DFT results

We ran r²SCAN with HSE06 band edges on Li incorporated on the Be sublattice (Li$_{\mathrm{Be}}$) in BeCN$_2$ [I$\bar{4}$m2] (remark: further charges may be stable) and found that its number of unpaired electrons in the 0 charge state is 1 and its number of unpaired electrons in the -1 charge state is 0.00.
When β-barium tetraborate (100) (top layer 2 O, then 2 B) is calculated with r2SCAN, the energy of occupied surface states above the valence band maximum is 0.50 eV, the depth of empty surface states below the conduction band minimum is 2.03 eV and the directionally averaged tensile surface stress is 0.3 N/m.
When gallium oxychloride [Pmmn] (at T = 300 K) is calculated with r²SCAN+rVV10, the frequency at which the normalised accumulated lattice thermal conductivity reaches 50% is 59 cm^-1 and the frequency at which the normalised accumulated lattice thermal conductivity reaches 90% is 232 cm^-1.
When NiTe4O12 [P1] is calculated with r²SCAN+U, the magnitude of m$_s$(Ni) with SOC is 1.67 μB and the net spin magnetisation including spin-orbit coupling is 2.00 μB per formula unit.
We ran r²SCAN+rVV10 on KIn(C$_2$O$_4$)$_2$·4H$_2$O [I4$_1$/a] and found that its V$_{zz}$ at the K nucleus is -1.88 ×10²¹ V/m², its η$_Q$(K) is 0.00, its modulus of the potassium nuclear quadrupole coupling e²Qq/h is 2.74 MHz, its highest ν$_{NQR}$(K) is 1.37 MHz, its V$_{zz}$ at the In nucleus is 4.63 ×10²¹ V/m² and its η$_Q$(In) is 0.00.
When Sc2Rh2O7 [Fd-3m] is calculated with HSE06, the largest unsigned sphere-projected magnetic moment among rhodium sites is 0.61 μB.
We ran PBEsol on SnPb$_2$CGe$_2$ [I$\bar{4}$m2] (shear strain of +1.8% between the [001] and [110] directions) and found that its wavenumber of the lowest-lying optical phonon at the Brillouin zone centre (negative if imaginary) is 33.78 cm^-1.
When CsNaMoCl$_6$ [P312] ((0001) in-plane biaxial strain of -1.2%) is calculated with MACE-MPA-0 (machine-learned potential), the atomic volume is 35 Å³/atom.
We ran r²SCAN+U+rVV10 on KMn$_2$InCl$_8$ [C2/m] and found that its convex hull distance ΔE$_{hull}$ is 77 meV per atom and its crystallographic density D$_x$ is 2.89 g/cm3.
When Rh2NbIn [I4/mmm] is calculated with r2SCAN, the ratio of absorption cross-section to particle volume for a small sphere suspended in water at wavelengths of 400 to 700 nm is 8.2 μm²/μm³ and the ratio of absorption cross-section to particle volume for a small sphere suspended in water at wavelengths of 700 to 1350 nm is 4.0 μm²/μm³.
We ran RS-DDH on CaSnCl$_4$ [C2/m] ((100) in-plane biaxial strain of +1.2%) and found that its calculated minimum direct energy gap is 4.791 eV.
When Mg$_2$GaO$_2$(BO$_3$) [Pbam] is calculated with r2SCAN (remark: without LO-TO splitting), the highest-frequency Γ mode without LO–TO splitting is 1376 cm^-1.
When Sc$_5$Rh$_4$Al [P4/mmm] is calculated with r2SCAN, the compression modulus is 129 GPa.
We ran r2SCAN on Sr$_2$YInS$_5$ [Cmc2$_1$] and found that its ε$_{inf}$ is 5.48, its ionic permittivity is 18.4, its index of refraction (n) is 2.34, its double refraction is 0.038, its R (below E$_g$) is 0.161 and its α$_e$ is 31.5 Å³ per formula unit.
We ran r²SCAN+rVV10 on a neutral Ru vacancy in La2Ru2Al [Immm] (35-atom cell, from the pure elements) and found that its formation energy E$_f$ is 0.9 eV.
We ran HSE06 on Sr$_3$Fe$_2$RhO$_9$ [P$\bar{3}$m1] and found that its calculated E$_{gap}$ is 0.8 eV.
We ran r²SCAN+rVV10 on Rb$_2$YbMgBi$_2$ [P$\bar{4}$m2] and found that its in-plane (ab) electron effective mass is 0.42 m_e and its conduction-band effective mass along c is 0.51 m_e.
We ran r²SCAN+rVV10 on the Zn(0001)/WSSe monolayer (Se side down) junction and found that its unrelaxed work of separation W$_{sep}$ is 0.438 J/m2, its vertical separation d$_z$ at the interface is 3.304 Å, its work function Φ of the contact is 4.172 eV and its shift of the vacuum level caused by the 2D overlayer is 0.655 eV.
We ran r2SCAN on BaPd4In2 [I4/mcm] and found that its lightness in the CIE L*a*b* color space is 77, its redness (a*) is 2, its CIE 1976 b* coordinate is 8 and its CIELAB chroma is 8.
We ran r2SCAN on Cs$_2$PbF$_6$ [P$\bar{3}$m1] and found that its calculated E$_{gap}$ is 4.5 eV.
We ran HSE06 on MgVO$_2$ [R$\bar{3}$m] and found that its largest unsigned sphere-projected magnetic moment among vanadium sites is 2.18 μB.
We ran r²SCAN with HSE06 band edges on Cl incorporated on the O sublattice (Cl$_{\mathrm{O}}$) in Ca$_5$Ga$_6$O$_{14}$ [Cmc2$_1$] (8b position, fractional coordinates 0.16, 0.15, 0.91, optimal growth conditions for forming the defect) and found that its formation energy E$_f$ of the defect with charge +1 for a Fermi level at the top of the valence band is -2.25 eV and its formation energy E$_f$ of the defect with charge -1 for a Fermi level at the top of the valence band is 6.63 eV.
We ran r2SCAN on Mg$_2$Ru$_2$Ga [P4/mbm] and found that its calculated E$_{gap}$ is 0.0 eV.
We ran r²SCAN+rVV10 on NaCl5 [Cm] and found that its electron effective mass along [101] is 0.36 m_e, its electron effective mass along [010] is 2.3 m_e and its electron effective mass along [10$\bar{1}$] is 32 m_e.
We ran r2SCAN on HfAgSi [P$\bar{6}$m2] and found that its average imaginary part of the interband relative permittivity (800–2500 nm) is 30.
When HgCd$_2$Se$_3$ [Cc] is calculated with r²SCAN + spin-orbit coupling (remark: The undoped crystal's own electrons and holes change the coefficient by 10 μV/K or more up to 10¹⁸ per cm³ at 600 K and up to 10¹⁹ at 900 K, and the second set's often at heavier doping and lower temperature too. Those values, of which some even have their sign reversed, hang on the gap, and on giving electrons and holes the same relaxation time. r2SCAN usually makes a gap too narrow. HSE06 gives these bands a gap of 0.81 eV), the conductivity-to-relaxation-time ratio (undoped, most conductive direction, 300 K) is 0.0010 ×10¹⁸ per Ω m s, the conductivity-to-relaxation-time ratio (undoped, most conductive direction, 600 K) is 0.10 ×10¹⁸ per Ω m s, the conductivity-to-relaxation-time ratio (undoped, most conductive direction, 900 K) is 0.54 ×10¹⁸ per Ω m s, the undoped σ/τ along the second-best conducting axis at room temperature is 0.0010 ×10¹⁸ per Ω m s, the undoped σ/τ along the second-best conducting axis at 600 K is 0.098 ×10¹⁸ per Ω m s and the undoped σ/τ along the second-best conducting axis at 900 K is 0.53 ×10¹⁸ per Ω m s.
When CaLa$_2$Sc [P4/mmm] is calculated with r2SCAN, the real dielectric function ε$_1$(633 nm) is -8.5 and the imaginary part of the dielectric function at 633 nm is 19.
When CuGaSeS (010) [Cc] (top layer GaSeS, then Cu) is calculated with r2SCAN, the shift of the outer S atoms toward the vacuum, relative to the slab midplane is 0.28 Å, the shift of the outer Se atoms toward the vacuum, relative to the slab midplane is 0.05 Å and the shift of the outer Ga atoms toward the vacuum, relative to the slab midplane is -0.55 Å.
When zincblende zinc sulfide [F$\bar{4}$3m] is calculated with r2SCAN, the calculated E$_g$^dir is 2.70 eV. Experimentally, it has a band gap of 3.8 eV (sphalerite, p-type).
When RbNaTlSb [R3m] is calculated with r²SCAN+rVV10, the V$_{zz}$ at the Rb nucleus is -2.96 ×10²¹ V/m², the η$_Q$(Rb) is 0.00, the modulus of the rubidium nuclear quadrupole coupling e²Qq/h is 9.57 MHz, the highest ν$_{NQR}$(Rb) is 4.79 MHz, the V$_{zz}$ at the Na nucleus is 1.78 ×10²¹ V/m² and the η$_Q$(Na) is 0.00.
When CrAu12Zn3 [P4/mmm] is calculated with r2SCAN, the site-resolved magnetic moment (Cr) is 3.89 μB.
When Li2HgSnSe4 [I-42m] is calculated with r²SCAN+rVV10, the rigidity modulus is 14 GPa and the Young's modulus is 37 GPa.